Within r2SCAN, ordered CuTe0.25Se0.75 [Pmn21] is found to have an atomic volume of 21.2 Å^3/atom.
Within r2SCAN, La2MnIr4P3 [P-4m2] is found to have a net magnetization of 0.00 μB per atom.
Within r2SCAN, LiYMo2O8 [P-1] is found to have a 44 component of the elastic stiffness tensor in Voigt notation of 20.7 GPa, a 55 component of the elastic stiffness tensor in Voigt notation of 19.2 GPa, a 66 component of the elastic stiffness tensor in Voigt notation of 31.6 GPa, a 14 component of the elastic stiffness tensor in Voigt notation of -7.7 GPa, a 15 component of the elastic stiffness tensor in Voigt notation of -1.4 GPa and a 16 component of the elastic stiffness tensor in Voigt notation of -0.4 GPa.
Within PBEsol, a (001)-cut slab of MoCoGe (roughly 14 angstroms thick, using the ordered phase's crystallographic axes) is found to have a workfunction of 4.46 eV.
Within r2SCAN, RbMnScTe3 [Cmcm] is found to have a Néel point of 135 K, a magnetic transition temperature (MFA) of 262 K, a Weiss temperature of -320 K, a magnon bandwidth W of 32 meV and a largest spin-wave velocity of 21 km s⁻¹.
AuRhF6 [R-3] was studied in r2SCAN, where its principal EFG component V_zz at the Rh site equals -4.28 ×10²¹ V/m², its (V_xx − V_yy)/V_zz at the Rh site equals 0.00, its principal EFG component V_zz at the F site equals 17.8 ×10²¹ V/m² and its (V_xx − V_yy)/V_zz at the F site equals 0.62.
Within v2-sregTM, MgAl2Se2S2 [P-4] (SL with (m, n) = (2, 2)) is found to have a calculated band-gap energy of 3.21 eV.
Within r2SCAN, MgP4 [P21/c] is found to have a 46 component of the elastic stiffness tensor in Voigt notation of -1.9 GPa.